Computed values

Task: estimate the r²SCAN+U result for cubic Fe3CuSr4O12 (space group Im-3m, cubic).
Answer: magnetization 0.54 T and spin polarization of the density of states at the Fermi level -30 %

Q: What does r²SCAN+rVV10 give for orthorhombic Cs8Sb2S (space group Immm, orthorhombic)?
A: The principal component of the electric field gradient at the antimony site is -5.13 ×10²¹ V/m², the EFG asymmetry parameter η at the Sb site is 0.89, the Sb quadrupolar coupling constant C_Q (absolute value) is 67.3 MHz, the highest ν_NQR(Sb) is 18.1 MHz, the principal component of the electric field gradient at the sulfur site is 3.23 ×10²¹ V/m² and the EFG asymmetry parameter η at the S site is 0.18.

Task: estimate the r²SCAN+rVV10 result for tetragonal KFr3Te2 (space group P-4m2, tetragonal).
Answer: hull distance 70 meV per atom, calculated density 4.65 g/cm³ and formation energy E_f calculated with spin–orbit coupling (SOC) -1.139 eV/atom

Task: estimate the B3PW91 result for orthorhombic Ga3InP2Sb2 (space group Cmm2, orthorhombic).
Answer: theoretical energy band gap 0.79 eV

Task: estimate the r²SCAN+rVV10 shifted to the HSE06 gap result for orthorhombic Sc2SrTe4 (space group Cmcm, orthorhombic).
Answer: theoretical excess of the optical onset over the energy gap 0.70 eV, energy at which direct absorption first reaches 10 per micrometre 2.22 eV, direct absorption coefficient at 589 nm 6.3 per μm and ideal solar cell efficiency for a 0.5 μm thick absorber with direct absorption only 12.6 %

Task: estimate the r²SCAN result for tetragonal Ga5Co4Mn (space group P4/mmm, tetragonal).
Answer: magnetic moment 0.00 μB/atom

Task: estimate the r²SCAN result for triclinic AuBaF6 (space group P-1, triclinic).
Answer: ⟨q_Bader⟩(Ba) 1.78 e, ⟨q_Bader⟩(Au) 1.89 e and ⟨q_Bader⟩(F) -0.61 e

Task: estimate the r²SCAN+U result for clinopyroxene MnCaSi2O6 (calculated at 600 K).
Answer: phonon thermal conductivity in the a direction inside one 100 nm grain 2.2 W m⁻¹ K⁻¹, phonon thermal conductivity in the b direction inside one 100 nm grain 2.0 W m⁻¹ K⁻¹ and lattice thermal conductivity along the c axis within a single 100 nm grain 4.3 W m⁻¹ K⁻¹

Q: What does r²SCAN give for tetragonal Fe2Sr2OSe2F2 (space group I4/mmm, tetragonal)?
A: The principal component of the electric field gradient at the fluorine site is 0.75 ×10²¹ V/m² and the EFG asymmetry parameter η at the F site is 0.00.

Task: estimate the r²SCAN result for monoclinic NiLuSrH5 (space group P2_1/m, monoclinic).
Answer: magnetic moment 0.00 μB/atom

Q: What does r²SCAN+rVV10 give for monoclinic C6H10N8S2 (space group C2/c, monoclinic)?
A: The ⟨q_Bader⟩(C) is 0.35 e, the ⟨q_Bader⟩(H) is 0.10 e, the ⟨q_Bader⟩(N) is -0.44 e and the ⟨q_Bader⟩(S) is 0.21 e.

Q: What does PET-OMat-S (machine-learned potential) give for a 2D slab of monoclinic VMoSe2Te2 (space group Pm, monoclinic) (1 layer thick) (remark: doubtful: it includes the strain energy of another functional's geometry)?
A: The formation energy from the elements is -0.47 eV/atom.

Q: What does r²SCAN+rVV10 give for orthorhombic NiSi2S5 (space group Cmcm, orthorhombic)?
A: The largest site-resolved magnetic moment is 1.41 μ_B, the magnetization is 0.00 T and the energy advantage of parallel spin alignment over the best alternative arrangement is -8 meV per magnetic atom.

Task: estimate the HSE06 result for CaSnO3 (space group Pnma).
Answer: maximum directional lattice thermal conductivity κ_lat at T = 300 K (BTE with HSE06 force constants) 6.98 W m⁻¹ K⁻¹

Task: estimate the GGA-PBEsol result for ScGaO3 (space group R-3c).
Answer: lowest zone-center optical phonon frequency (negative if imaginary) -241.6 cm-1, average electronic part of the relative permittivity 4.981, long-wavelength index of refraction (isotropic average) 2.232 and birefringence Δn (n_e − n_o) -0.132

Task: estimate the r²SCAN result for monoclinic Sn2Au2PtGe2 (space group C2/m, monoclinic).
Answer: second-order elastic constant C46 21.1 GPa